r2SCAN run on Cu₂₄Al₇Sb (Pm3̄m, #221) finished: volume of the unit cell (32 atoms) = 395.2 Å³, volume per atom = 12.35 Å³
PET-OMat-S (machine-learned potential) run on Sn₂GeSi₇ (Imm2, #44) finished: volume of the unit cell = 468.8 Å³, number of formula units Z = 2
PET-OMat-S (machine-learned potential) run on Si₃GeSn₂ (I4̄m2, #119) finished: volume of the unit cell (Z = 2) = 310.5 Å³
PBEsol run on TaW₃C₂ (P6₃/mmc, #194) finished: volume of the unit cell = 152.8 Å³, number of atoms in the cell = 12, volume per atom = 12.74 Å³
r2SCAN run on Na₂HfSe₂S (C2/m, #12) finished: volume of the unit cell = 543.4 Å³, number of atoms in the cell = 24
r²SCAN+D3(BJ)-ATM run on α-lithium aluminate (R3̄m, #166) finished: volume of the unit cell (hexagonal axes) = 94.98 Å³, number of atoms in the cell = 12
MACE-MPA-0+D3(BJ) (machine-learned potential) run on yttrium orthoaluminate (C2/m, #12) finished: volume of the unit cell = 234.7 Å³, number of atoms in the cell = 20
r2SCAN run on half-Heusler LiGaSn (F4̄3m, #216) finished: volume of the unit cell = 253.2 Å³, number of formula units Z = 4
PET-MAD-S 1.6 (machine-learned potential) run on NaMgAs (R3̄m, #166) finished: volume of the unit cell (hexagonal axes) = 417.3 Å³, number of atoms in the cell = 18
PET-OMat-S (machine-learned potential) run on LiCo3O6 (C2/m) finished: volume of the unit cell (Z = 2) = 202.3 Å³
r²SCAN+D4 run on LiLuCl₄ (I4₁/a, #88) finished: volume of the unit cell = 517.7 Å³, number of atoms in the cell = 24
PBEsol run on Al₅GaN₆ (P3m1, #156) finished: volume of the unit cell (Z = 1) = 127.4 Å³
r2SCAN run on Gd2S3-type Sc2O3 (Pnma) finished: volume of the unit cell = 207.0 Å³, number of formula units Z = 4
PBE run on GaAl₃P₂Sb₂ (R3m, #160) finished: volume of the unit cell (hexagonal axes) = 608.9 Å³, number of formula units Z = 3, volume per atom = 25.37 Å³
PBEsol run on HfZr₃Ti₂N₄ (Cm, #8) finished: volume of the unit cell = 262.3 Å³, number of formula units Z = 2
PET-MAD-S 1.6 (machine-learned potential) run on LiCdPdSn (F-43m) finished: volume of the unit cell = 279.9 Å³, number of formula units Z = 4, volume per atom = 17.49 Å³
r²SCAN+rVV10 run on rutile-type ZrO2 (P42/mnm) finished: volume of the unit cell = 76.74 Å³, number of formula units Z = 2
r²SCAN+rVV10 run on NiPdSn (I4/mmm, #139) finished: volume of the unit cell (Z = 4) = 189.8 Å³
PBE run on Cu4O3 (I41/amd) finished: volume of the unit cell = 348.0 Å³, number of formula units Z = 4
revPBE+D3 run on D03 Fe₃Ga (Fm3̄m, #225) finished: volume of the unit cell (16 atoms) = 184.0 Å³
r²SCAN+SOC run on BaAuSi₃ (I4mm, #107) finished: volume of the unit cell (10 atoms) = 205.5 Å³
PBEsol run on ZrNi₂ (Fd3̄m, #227) finished: volume of the unit cell (24 atoms) = 324.8 Å³
PBEsol run on Li₂Ca₂PAs (P6̄m2, #187) finished: volume of the unit cell = 116.4 Å³, number of formula units Z = 1
r2SCAN run on NaYbSe₂ (P6₃/mmc, #194) finished: volume of the unit cell (8 atoms) = 199.9 Å³
r²SCAN+SOC run on MgZnPb₂As₄ (I4̄, #82) finished: volume of the unit cell (16 atoms) = 445.1 Å³
MS-B86bl run on GeSi₃O₈ (Pmmm, #47) finished: volume of the unit cell = 100.1 Å³, number of formula units Z = 1
AM05 run on TiNiGe₂ (Pmn2₁, #31) finished: volume of the unit cell (8 atoms) = 114.0 Å³, volume per atom = 14.25 Å³
SevenNet-l3i5 (machine-learned potential) run on Ta₄InPbC₂ (Amm2, #38) finished: volume of the unit cell (16 atoms) = 257.9 Å³
SCAN run on indium phosphide finished: volume of the unit cell (8 atoms) = 203.9 Å³, volume per atom = 25.49 Å³
PBE+D3(BJ) run on ordered Sn₀.₅Si₀.₅Se₂ (P3̄m1, #164) finished: volume of the unit cell = 278.7 Å³, number of atoms in the cell = 12
PET-OMat-S (machine-learned potential) run on CoTaMo₄ (Cmmm, #65) finished: volume of the unit cell = 185.8 Å³, number of atoms in the cell = 12
r²SCAN+rVV10 run on Hg₃As₄O₁₂Br₂ (P1̄, #2) finished: volume of the unit cell = 327.6 Å³, number of formula units Z = 1